First-principles data

Crystal	Space group	Method	⟨ε<sub>2</sub>^inter⟩ (λ = 800–2500 nm)	Mean absorption cross section per unit volume of a small sphere in water at wavelengths from 700 to 1350 nm [μm² per μm³]	Mean absorption cross section per unit volume of a small sphere in water at wavelengths from 400 to 700 nm [μm² per μm³]
Cd<sub>2</sub>In<sub>3</sub>	I-43d	r2SCAN	86.3	1.3	7.3
Al<sub>2</sub>Pd<sub>5</sub>	Ibam	r2SCAN	37.9	5.5	19.1